* Y2TiVO6 in P21/c: r2SCAN+U asymptotic Curie temperature -2.5 K